Calculated properties

[r²SCAN] LiRh2Sb (Fm-3m): conventional cell volume (Z = 4) = 230.9 Å³, volume per atom = 14.43 Å³
[r²SCAN] Bi₂MnFeO₆ (P1, no. 1): conventional cell volume = 248.2 Å³, number of formula units Z = 2
[GGA-PBE] PdCo₅ (P-6m2, no. 187): conventional cell volume (Z = 1) = 70.38 Å³, volume per atom = 11.73 Å³
[r²SCAN] NaSr7 (Fm-3m): conventional cell volume (Z = 4) = 1757 Å³, volume per atom = 54.90 Å³
[GGA-PBEsol] ordered Hg₀.₂₅Zn₀.₇₅S (R3m, no. 160): conventional cell volume (hexagonal axes) = 494.6 Å³, number of atoms in the cell = 24
[r2SCAN+rVV10] SrPb(BO₃)₂ (R-3, no. 148): conventional cell volume (hexagonal axes) = 374.7 Å³, number of atoms in the cell = 30
[rev-vdW-DF2] ordered Sn₀.₅Si₀.₅C (Pmm2, no. 25): conventional cell volume (4 atoms) = 61.43 Å³
[r2SCAN+D3(BJ)] LiAgCl2 (P4/mmm): conventional cell volume (Z = 1) = 77.69 Å³, volume per atom = 19.42 Å³
[r²SCAN] Rb3GaO3 (C2/m): conventional cell volume = 560.0 Å³, number of atoms in the cell = 28
[vdW-DF3-opt2] Na₂HgSiSe₄ (I-42m, no. 121): conventional cell volume (Z = 2) = 453.4 Å³
[LDA] Sn₈PbSi (I-4, no. 82): conventional cell volume (20 atoms) = 634.7 Å³
[GGA-PBE] K₆AsI₃ (P-31c, no. 163): conventional cell volume = 1048 Å³, number of formula units Z = 2
[PET-OMAD-S (machine-learned potential)] Zn₇Se₂S₄Te (Cm, no. 8): conventional cell volume = 593.7 Å³, number of formula units Z = 2
[r²SCAN] GeMo₂N₄ (Amm2, no. 38): conventional cell volume (Z = 8) = 636.2 Å³, volume per atom = 11.36 Å³
[SevenNet-0+D3(BJ) (machine-learned potential)] rocksalt MgO: conventional cell volume = 74.21 Å³, number of formula units Z = 4
[GGA-PBEsol] RuMoCN (Amm2, no. 38): conventional cell volume (Z = 4) = 157.7 Å³
[PET-MAD-S 1.6+D3(BJ) (machine-learned potential)] Cu₂InGaO₄ (Pnnm, no. 58): conventional cell volume = 193.4 Å³, number of formula units Z = 2
[r2SCAN+rVV10] K₄Y₃ScS₈ (R-3m, no. 166): conventional cell volume (hexagonal axes) = 1191 Å³, number of formula units Z = 3
[r2SCAN+rVV10] NaCu₂Te₂ (P-3m1, no. 164): conventional cell volume (5 atoms) = 115.2 Å³, volume per atom = 23.05 Å³
[r2SCAN+rVV10] Sn₂OF₂ (C2/m, no. 12): conventional cell volume (20 atoms) = 360.8 Å³
[SevenNet-0 (machine-learned potential)] KNbO3 (Pm-3m): conventional cell volume (5 atoms) = 66.82 Å³, volume per atom = 13.36 Å³
[MACE-MPA-0 (machine-learned potential)] Fe₃AlGe (R-3m, no. 166): conventional cell volume (hexagonal axes) = 400.0 Å³, number of atoms in the cell = 30
[r²SCAN] CrFeCo₄Al₂ (R-3m, no. 166): conventional cell volume (hexagonal axes, Z = 3) = 272.3 Å³, volume per atom = 11.35 Å³
[AM05] SiO2 (C2/c): conventional cell volume (24 atoms) = 378.7 Å³
[SevenNet-l3i5 (machine-learned potential)] K2NiF4-type Ca₂SiO₄: conventional cell volume = 152.8 Å³, number of formula units Z = 2, volume per atom = 10.91 Å³
[vdW-DF2] SnGeO4 (I-4): conventional cell volume = 237.1 Å³, number of formula units Z = 2
[PBE+D3(BJ)] ordered Mg₀.₅Zn₀.₅O (P3m1, no. 156): conventional cell volume = 47.95 Å³, number of atoms in the cell = 4, volume per atom = 11.99 Å³
[SevenNet-l3i5 (machine-learned potential)] Ga₃BP₂Sb₂ (Cm, no. 8): conventional cell volume = 352.6 Å³, number of atoms in the cell = 16
[r²SCAN] KYMgCl6 (P312): conventional cell volume (9 atoms) = 265.5 Å³, volume per atom = 29.50 Å³
[HSE] Sc₂Ga (I4/mmm, no. 139): conventional cell volume = 125.7 Å³, number of formula units Z = 2
[MS2] half-Heusler ZrPdGe (remark: doubtful: the cell isn't fully relaxed): conventional cell volume (12 atoms) = 227.5 Å³
[rev-vdW-DF2] SnMoSeTe3 (P-6m2): conventional cell volume = 320.5 Å³, number of atoms in the cell = 12, volume per atom = 26.71 Å³